crystal & space group & case & functional & result & measured \\
\hline
Co3B & Pnma & double counting: fixed, bands: pbesol, kelvin: 600 & PBEsol+DMFT at 600 K with a fixed double counting, paramagnetic & charge gap of the paramagnetic DMFT solution 0.0 eV; mass renormalisation factor within DMFT 1.88; coefficient of the T-linear electronic heat capacity per formula unit in DMFT 41.3 mJ/(mol K²); largest long-lived local moment along one axis in paramagnetic DMFT 0.54 μB; maximum DMFT instantaneous local moment √⟨m_z²⟩ 1.53 μB & Co3B (Pnma): band gap 0 eV (a metal, no gap), Sommerfeld coefficient 21.148 mJ/(mol K²) \\
Ba3InSn8 & P3m1 & - & r2SCAN & E_above_hull 134 meV atom⁻¹; E_coh 3.28 eV atom⁻¹; total DOS at the Fermi energy 0.33 per eV per atom; Sommerfeld parameter γ from the bare DOS at EF 9.4 mJ/(mol K²); theoretical density 6.41 g/cm^3; formation energy with SOC -0.397 eV atom⁻¹ & - \\
Ba10O20Ru4Ti & Fmm2 & - & r2SCAN & vib. entropy (50 K) 74 J/(mol K); vib. entropy (100 K) 259 J/(mol K); vib. entropy (200 K) 616 J/(mol K); vib. entropy (298 K) 896 J/(mol K); vib. entropy (600 K) 1456 J/(mol K); vib. entropy (1000 K) 1890 J/(mol K) & - \\
CoRh5 & P-3m1 & biaxial ε∥ = +0.5%, (0001) plane & PBEsol+DMFT & Sommerfeld coefficient γ 37.092 mJ/(mol K²) & - \\
BaRh2Zn5 & Immm & - & r2SCAN & E_above_hull 88 meV atom⁻¹; E_coh 2.86 eV atom⁻¹; total DOS at the Fermi energy 0.42 per eV per atom; Sommerfeld parameter γ from the bare DOS at EF 7.92 mJ/(mol K²); theoretical density 6.94 g/cm^3 & - \\
H7K2O9P3 & P-1 & - & r2SCAN & Cv(50 K) 86 J/(mol K); Cv(100 K) 153 J/(mol K); Cv(200 K) 223 J/(mol K); Cv(298 K) 273 J/(mol K); Cv(600 K) 384 J/(mol K); Cv(1000 K) 449 J/(mol K) & - \\
AlN5Zr3 & C2/m & - & PET-MAD, harmonic, on a structure that the potential relaxed and DFT didn't & upper-to-lower edge frequency ratio of the lowest phonon band gap (machine-learning potential, 1 if no gap) 1; zero-point vibrational energy (ZPVE) from a machine-learning interatomic potential 74.0 meV atom⁻¹; vibrational entropy at 298 K by a learned potential 147.6 J/(mol K) & - \\
BaO8Pd4 & R-3m & lattice fixed to that of BaNi4O8 & PBEsol+DMFT & Sommerfeld coefficient γ 33.11 mJ/(mol K²) & - \\
PbZrO4 & I41/a & - & a learned potential, harmonic, on a structure that the potential relaxed and DFT didn't & upper-to-lower edge frequency ratio of the lowest phonon band gap (machine-learning potential, 1 if no gap) 1; zero-point vibrational energy (ZPVE) from a machine-learning interatomic potential 65.0 meV atom⁻¹; vibrational entropy at 298 K by a learned potential 126.0 J/(mol K) & - \\
AlCr6Si & Pm-3 & - & r2SCAN & E_above_hull 101 meV atom⁻¹; E_coh 3.69 eV atom⁻¹; total DOS at the Fermi energy 0.44 per eV per atom; Sommerfeld parameter γ from the bare DOS at EF 8.24 mJ/(mol K²); theoretical density 6.14 g/cm^3 & - \\
Ge5PY8 & I-4 & - & r2SCAN & E_above_hull 34 meV atom⁻¹; E_coh 5.07 eV atom⁻¹; total DOS at the Fermi energy 0.76 per eV per atom; Sommerfeld parameter γ from the bare DOS at EF 25.1 mJ/(mol K²); theoretical density 5.40 g/cm^3 & - \\
full-Heusler AuBiSr2 & - & - & r2SCAN+rVV10, harmonic, at constant volume & molar heat capacity at constant volume at 298 K (harmonic, r²SCAN) 98.4 J/(mol K) & - \\
tetragonal tungsten disilicide (WSi2) & - & - & r2SCAN & Cv(50 K) 6.3 J/(mol K); Cv(100 K) 26.1 J/(mol K); Cv(200 K) 53.4 J/(mol K); Cv(298 K) 63.6 J/(mol K); Cv(600 K) 71.7 J/(mol K); Cv(1000 K) 73.8 J/(mol K) & heat capacity 64.27 J/(mol K) (298.15 K) \\
Ir2PtRh3 & P4/mmm & - & r2SCAN & E_above_hull 8 meV atom⁻¹; E_coh 6.08 eV atom⁻¹; total DOS at the Fermi energy 1.12 per eV per atom; Sommerfeld parameter γ from the bare DOS at EF 15.90 mJ/(mol K²); theoretical density 17.39 g/cm^3; formation energy with SOC -0.045 eV atom⁻¹ & - \\
Dy2PbPt2 & P4/mbm & - & r2SCAN, harmonic, at constant volume & molar heat capacity at constant volume at 298 K (harmonic, r²SCAN) 123.0 J/(mol K) & - \\
La4N2Te3 & C2/m & - & r2SCAN+rVV10 & Cv(50 K) 92.7 J/(mol K); Cv(100 K) 150.3 J/(mol K); Cv(200 K) 191.7 J/(mol K); Cv(298 K) 207.0 J/(mol K); Cv(600 K) 219.6 J/(mol K); Cv(1000 K) 222.3 J/(mol K) & - \\
Al9Mn3Y2 & Cmcm & - & r2SCAN & E_above_hull 36 meV atom⁻¹; E_coh 3.97 eV atom⁻¹; total DOS at the Fermi energy 0.32 per eV per atom; Sommerfeld parameter γ from the bare DOS at EF 10.5 mJ/(mol K²); theoretical density 4.08 g/cm^3 & - \\
Ba4I2SeTe & P2/m & - & r2SCAN+rVV10 & E_above_hull 6 meV atom⁻¹; E_coh 4.07 eV atom⁻¹; total DOS at the Fermi energy 0.46 per eV per atom; Sommerfeld parameter γ from the bare DOS at EF 8.72 mJ/(mol K²); theoretical density 5.18 g/cm^3; formation energy with SOC -1.933 eV atom⁻¹ & - \\
RbTa2Se4 & C2/m & - & r2SCAN+rVV10 & E_above_hull 73 meV atom⁻¹; E_coh 5.10 eV atom⁻¹; total DOS at the Fermi energy 0.26 per eV per atom; Sommerfeld parameter γ from the bare DOS at EF 4.27 mJ/(mol K²); theoretical density 6.95 g/cm^3; formation energy with SOC -1.051 eV atom⁻¹ & - \\
BaH6LiMn & P-6m2 & - & r2SCAN & E_above_hull 59 meV atom⁻¹; E_coh 2.65 eV atom⁻¹; total DOS at the Fermi energy 0.16 per eV per atom; Sommerfeld parameter γ from the bare DOS at EF 3.42 mJ/(mol K²); theoretical density 3.39 g/cm^3 & - \\
BaAg4Al9 & I4/mcm & - & r2SCAN & E_above_hull 5 meV atom⁻¹; E_coh 3.41 eV atom⁻¹; total DOS at the Fermi energy 0.39 per eV per atom; Sommerfeld parameter γ from the bare DOS at EF 13.0 mJ/(mol K²); theoretical density 5.13 g/cm^3 & - \\
ScVB3 & Cmcm & - & r2SCAN & E_above_hull 102 meV atom⁻¹; E_coh 6.26 eV atom⁻¹; total DOS at the Fermi energy 0.38 per eV per atom; Sommerfeld parameter γ from the bare DOS at EF 4.45 mJ/(mol K²); theoretical density 4.46 g/cm^3 & - \\
Co2Ga2Ge & P-3m1 & - & r2SCAN+DMFT at 600 K with a fixed double counting & magnetic-ion contribution to the states at the poorer edge of the DMFT gap (0 if there is no gap or a wide band sets it) 0.00 %; electronic heat capacity coefficient by DMFT 9.10 mJ/(mol K²) & - \\
yttrium francisite (ClCu3O8Se2Y) & - & - & r2SCAN & Cv(50 K) 69 J/(mol K); Cv(100 K) 147 J/(mol K); Cv(200 K) 242 J/(mol K); Cv(298 K) 292 J/(mol K); Cv(600 K) 348 J/(mol K); Cv(1000 K) 364 J/(mol K) & - \\